At the r2SCAN+U shifted to the HSE06 gap level, monoclinic MgCrP2O7 (space group P2_1/c, monoclinic) shows a photon energy at which the direct absorption coefficient reaches 1 μm⁻¹ of 4.15 eV, a calculated absorption onset energy minus bandgap of 0.04 eV, a photon energy at which the direct absorption coefficient reaches 10 μm⁻¹ of 7.61 eV, an α_dir(589 nm) of 0.00 per μm and an ideal solar cell efficiency for a 0.5 μm thick absorber with direct absorption only of 0.0 %.
According to r2SCAN shifted to the HSE06 gap, monoclinic La3Si2O7Cl3 (space group P2_1, monoclinic) has a photon energy at which the direct absorption coefficient reaches 1 μm⁻¹ of 6.73 eV, a calculated absorption onset energy minus bandgap of 0.24 eV, a photon energy at which the direct absorption coefficient reaches 10 μm⁻¹ of 6.92 eV, an α_dir(589 nm) of 0.00 per μm and an ideal solar cell efficiency for a 0.5 μm thick absorber with direct absorption only of 0.0 %.